Computed values

Crystal & Symmetry & Method & Result \\
\hline
marcasite-type RuTe2 & - & TPSS & unit cell volume 139.0 Å³; number of atoms in the cell 6 \\
PI3 & P63 & HSE06+D3 & unit cell volume 298.0 Å³; number of atoms in the cell 8; volume per atom 37.25 Å³ \\
Ge5S4Se & R-3m, #166 & PET-OMAD-S (machine-learned potential) & unit cell volume (hexagonal axes) 585.1 Å³; number of atoms in the cell 30 \\
SnMnLiO4 & Imma, #74 & r2SCAN+U & unit cell volume (28 atoms) 324.0 Å³; volume per atom 11.57 Å³ \\